DFT results

According to DFT (PBEsol), orthorhombic Nb2WVS8 [Cmmm] has a cell volume of 446.7 Å³ and a number of atoms in the cell of 24.
According to r²SCAN+D3(BJ), ZnCdAl2Br8 [P1] has a unit cell volume (12 atoms) of 367.3 Å³.
According to DFT (r2SCAN), Ta4TiWMo10 [Cmmm] has a unit cell volume (Z = 2) of 516.7 Å³.
At the SevenNet-l3i5 (machine-learned potential) level, orthorhombic CsAuIBr$_{2}$ [Fmmm] (remark: doubtful) shows a volume of the unit cell (40 atoms) of 1559 Å³ and a volume per atom of 38.98 Å³.
According to HSE06+D3, monoclinic C$_{2}$SbO$_{3}$ [C2/m] has a unit cell volume (Z = 4) of 328.7 Å³.
At the r²SCAN+rVV10 level, monoclinic Li$_{3}$InBr$_{6}$ [C2/c] shows a unit-cell volume of 982.8 Å³ and a number of atoms in the cell of 40.
At the r²SCAN+rVV10 level, TlAlOS [Pca21] shows a volume of the conventional unit cell (16 atoms) of 318.1 Å³ and a volume per atom of 19.88 Å³.
At the DFT (r2SCAN) level, α-Sr$_{3}$(PO$_{4}$)$_{2}$ [R-3m] shows a unit cell volume (hexagonal axes, 39 atoms) of 498.8 Å³.
According to PET-OMAD-S (machine-learned potential), tetragonal YAl$_{2}$ [I4$_{1}$/amd] has a unit cell volume of 237.2 Å³ and a number of formula units Z of 4.
At the DFT (PBE) level, monoclinic RuCo$_{2}$NiSi$_{8}$ [Cm] shows a cell volume (Z = 2) of 324.0 Å³.
According to PET-OMat-S (machine-learned potential), CuGaO2 [Pna21] has a unit cell volume (16 atoms) of 196.9 Å³.
At the r²SCAN+D3(BJ) level, triclinic C$_{6}$H$_{6}$N$_{4}$O$_{2}$ [P-1] shows a unit cell volume (36 atoms) of 323.2 Å³.
At the DFT (r2SCAN) level, Ta2W2Co3 [P6/mmm] shows a unit cell volume of 96.67 Å³ and a number of atoms in the cell of 7.
According to DFT (PBEsol), Ca2Cu3AlSn4 [P-4m2] has a conventional cell volume (Z = 1) of 211.6 Å³ and a volume per atom of 21.16 Å³.
According to DFT (r2SCAN), monoclinic AuTaO$_{4}$ [C2/c] has a cell volume V of 323.3 Å³, a number of atoms in the cell of 24 and a volume per atom of 13.47 Å³.
At the DFT (PBE) level, monoclinic Ga$_{2}$Al$_{2}$SiO$_{8}$ [Cm] shows a unit cell volume of 269.2 Å³ and a number of atoms in the cell of 26.
According to DFT (r2SCAN), orthorhombic CsCuF$_{6}$ [Pnnm] has a conventional cell volume of 271.5 Å³ and a number of formula units Z of 2.
At the DFT (PBE) level, tetragonal Al$_{2}$AsP [P4/mmm] shows a unit cell volume of 70.13 Å³ and a number of formula units Z of 1.
At the PET-OMat-S (machine-learned potential) level, cubic FeNi$_{3}$ [Fm-3m] shows a volume of the unit cell (16 atoms) of 178.0 Å³.
According to DFT (PBEsol), rhombohedral Cd$_{5}$Zn$_{2}$S$_{6}$Se [R3m] has a conventional cell volume (hexagonal axes) of 992.4 Å³, a number of formula units Z of 3 and a volume per atom of 23.63 Å³.
According to DFT (PBEsol), tetragonal Pt$_{6}$InSb [P4/mmm] has a volume of the unit cell (Z = 1) of 128.9 Å³.
According to DFT (PBE), θ-TaN [P-6m2] has a unit cell volume (Z = 1) of 21.89 Å³.
At the DFT (r2SCAN) level, monoclinic HfZrZnN [C2/m] shows a volume of the conventional unit cell of 250.0 Å³, a number of atoms in the cell of 16 and a volume per atom of 15.63 Å³.
At the DFT (PBEsol) level, orthorhombic Zr$_{2}$TaIr [Cmmm] shows a unit cell volume of 147.7 Å³ and a number of formula units Z of 2.
According to DFT (r2SCAN), zinc-blende AlAs [F-43m] has a unit cell volume of 182.9 Å³, a number of atoms in the cell of 8 and a volume per atom of 22.86 Å³.
At the DFT (r2SCAN) level, ZrNi4Al [F-43m] shows a cell volume V (24 atoms) of 305.5 Å³ and a volume per atom of 12.73 Å³.
According to r²SCAN+U, Fe11Ti5O24 [P1] has a conventional cell volume (40 atoms) of 416.4 Å³ and a volume per atom of 10.41 Å³.
According to DFT (PBEsol), monoclinic TiTa$_{2}$Nb$_{2}$N$_{5}$ [C2/m] has a volume of the unit cell (Z = 2) of 206.1 Å³.
At the PET-MAD-S 1.6+D3(BJ) (machine-learned potential) level, CsBrF6 [R-3m] shows a unit cell volume (hexagonal axes, Z = 3) of 430.8 Å³.
At the DFT (r2SCAN) level, cubic CsKTe [F-43m] shows a unit cell volume (Z = 4) of 645.1 Å³ and a volume per atom of 53.76 Å³.
At the DFT (PBEsol) level, tetragonal BaO$_{2}$ [I4/mmm] shows a cell volume of 97.26 Å³, a number of formula units Z of 2 and a volume per atom of 16.21 Å³.
At the r²SCAN+rVV10 level, monoclinic FeSbS$_{3}$ [Pm] shows a unit cell volume (5 atoms) of 108.1 Å³.